First-principles data

At the DFT-r2SCAN level, monoclinic AgCuZn₄ in C2/m, #12 shows a unit-cell volume (12 atoms) of 167.8 Å³.

At the r2SCAN+rVV10 level, monoclinic MoO₃ in Pm, #6 shows a unit-cell volume of 157.0 Å³ and a number of formula units Z of 3.

At the OFR2 level, wurtzite-derived ZnSiN₂ shows a unit-cell volume (Z = 4) of 164.6 Å³.

According to r2SCAN+D3(BJ), Sn4SeS3Te4 in Cm has a unit-cell volume of 681.3 Å³ and a number of formula units Z of 2.

According to DFT-r2SCAN, SrMg in Pm-3m has a unit-cell volume (Z = 1) of 73.94 Å³.

At the DFT-r2SCAN level, kesterite Cu₂MgSnSe₄ shows a unit-cell volume (Z = 2) of 384.0 Å³ and a volume per atom of 24.00 Å³.

According to rSCAN, BaCu2As2 in P4/mmm has a unit-cell volume (5 atoms) of 105.6 Å³.

At the DFT-r2SCAN level, SnSi3O8 in R3m shows a unit-cell volume (hexagonal axes) of 695.6 Å³ and a number of atoms in the cell of 36.

At the DFT-r2SCAN level, YSn in Cmcm shows a unit-cell volume (Z = 4) of 220.3 Å³.

According to DFT-PBEsol, tetragonal WMo in I4₁/amd, #141 has a unit-cell volume of 248.2 Å³, a number of formula units Z of 8 and a volume per atom of 15.51 Å³.

At the MACE-MPA-0 (machine-learned potential) level, Hf2ZrGeSi2N8 in C2 shows a unit-cell volume of 344.1 Å³ and a number of atoms in the cell of 28.

According to MACE-MPA-0+D3(BJ) (machine-learned potential), trigonal Cd₃Se₂Te in P3m1, #156 has a unit-cell volume of 185.7 Å³, a number of formula units Z of 1 and a volume per atom of 30.95 Å³.

According to MACE-MPA-0 (machine-learned potential), HfCo2NiSi5 in P3m1 has a unit-cell volume of 127.7 Å³, a number of atoms in the cell of 9 and a volume per atom of 14.19 Å³.

According to r2SCAN+rVV10, tetragonal Cu₂Mn₄WTe₈ in P4̄2m, #111 has a unit-cell volume of 424.8 Å³, a number of formula units Z of 1 and a volume per atom of 28.32 Å³.

According to HSE06+D3(BJ), rhombohedral CaHgAsCl in R3̄m, #166 has a unit-cell volume (hexagonal axes, 24 atoms) of 572.5 Å³.

According to PET-OMat-S (machine-learned potential), Pb4BeS4Se in Cm has a unit-cell volume (Z = 2) of 541.5 Å³.

According to B3LYP, C15 LuRh2 in Fd-3m has a unit-cell volume (24 atoms) of 422.9 Å³ and a volume per atom of 17.62 Å³.

According to GAM, orthorhombic YCu₂Ag₂Zn₂ in Imm2, #44 has a unit-cell volume of 249.5 Å³ and a number of formula units Z of 2.

At the DFT-PBEsol level, monoclinic InScGe₂O₇ in C2, #5 shows a unit-cell volume (22 atoms) of 280.2 Å³.

According to DFT-PBEsol, monoclinic MgHgZnSe₃ in Cm, #8 has a unit-cell volume (Z = 2) of 307.5 Å³ and a volume per atom of 25.62 Å³.

According to DFT-HSE06, rhombohedral Li₃Sc₄Ni₄Zn₃Sb₇ in R3, #146 has a unit-cell volume (hexagonal axes) of 1220 Å³ and a number of atoms in the cell of 63.

According to SevenNet-l3i5 (machine-learned potential), hexagonal AlBiO₄ in P6₃mc, #186 has a unit-cell volume (12 atoms) of 323.8 Å³ and a volume per atom of 26.98 Å³.

At the DFT-r2SCAN level, monoclinic TlGaO₂ in P2₁/m, #11 shows a unit-cell volume (Z = 2) of 128.3 Å³.

At the DFT-PBEsol level, tetragonal BaZnGa₂Cd in I4̄m2, #119 shows a unit-cell volume (10 atoms) of 228.1 Å³ and a volume per atom of 22.81 Å³.